Calculated properties

formula	space group	functional	remark	total-energy difference E − E(ordered P2/m) [meV/atom]
cesium cadmium lead oxide Cs₂CdPbO₄	P1	HSE06 hybrid DFT	doubtful: it includes the strain energy of another functional's geometry	7.692